First-principles data

We ran r2SCAN+rVV10 on Cs2SiSeS2 [#12] and found that its energy above hull is 3 meV/atom, its cohesive energy is 3.84 eV/atom and its density is 3.55 g/cm³.
We ran r2SCAN+U on RbK2PuO5 [Immm] and found that its energy above hull is 0.0 meV/atom and its density is 4.90 g/cm³.